DFT results

AgGa3Al3 (#2) by DFT-r2SCAN → states at the Fermi level 0.34 per eV per atom
ZrRhAuZn (#119) by DFT-r2SCAN → states at the Fermi level 0.19 per eV per atom
Ca3ZnGa3Ge2 (#189) by DFT-r2SCAN → states at the Fermi level 0.28 per eV per atom
NbCo3In2 (#123) by DFT-r2SCAN → states at the Fermi level 0.46 per eV per atom
CeCuGeH (#164) by DFT-r2SCAN → states at the Fermi level 0.64 per eV per atom
Sc4IrZn2Al (#166) by DFT-r2SCAN → states at the Fermi level 0.53 per eV per atom
Sr2Pd3Si (#166) by DFT-r2SCAN → states at the Fermi level 0.41 per eV per atom
Gd2AlSiI2 (#156) by r²SCAN+rVV10 → states at the Fermi level 0.24 per eV per atom
Nb2NiSeS4 (#63) by r²SCAN+rVV10 → states at the Fermi level 0.21 per eV per atom
Mg3CoPd2In3 (#189) by DFT-r2SCAN → states at the Fermi level 0.33 per eV per atom
Ba2AlSb2 (#72) by r²SCAN+rVV10 → states at the Fermi level 0.56 per eV per atom
ScNiRh4In2 (#123) by DFT-r2SCAN → states at the Fermi level 0.27 per eV per atom
Pd3Pb (#221) by DFT-r2SCAN → states at the Fermi level 0.17 per eV per atom
Sc4Mo2Si3C3 (#15) by DFT-r2SCAN → states at the Fermi level 0.26 per eV per atom
HfMn2Ga4 (#139) by DFT-r2SCAN → states at the Fermi level 0.37 per eV per atom
Nb3PdC (#63) by DFT-r2SCAN → states at the Fermi level 0.75 per eV per atom
Sr4Ge2Bi5 (#10) by r²SCAN+rVV10 → states at the Fermi level 0.41 per eV per atom
TaNb2B4 (#71) by DFT-r2SCAN → states at the Fermi level 0.27 per eV per atom
Pd4PtIn5 (#123) by DFT-r2SCAN → states at the Fermi level 0.31 per eV per atom
La7Ni5In6Ge3 (#174) by DFT-r2SCAN → states at the Fermi level 0.53 per eV per atom
Fe3Co4 (#166) by DFT-r2SCAN → states at the Fermi level 0.65 per eV per atom
Sr3Au3In8 (#12) by DFT-r2SCAN → states at the Fermi level 0.32 per eV per atom
CuPdS2 (#53) by DFT-r2SCAN → states at the Fermi level 0.29 per eV per atom
FeRh9Zn2 (#123) by DFT-r2SCAN → states at the Fermi level 1.00 per eV per atom